First-principles data

InPbSb in P63mc, +3% biaxial strain in the (0001) plane / DFT-HSE06 / calculated E_g 0.00 eV
Ca3VO4 in P2/c / DFT-PBEsol / calculated E_g 1.10 eV
Li24CrNb7O32 in Cm / DFT-HSE06 / calculated E_g 2.71 eV
cubic Zr4Ag3Pd5Sn4 in P-43m / DFT-HSE06 / calculated E_g 0.00 eV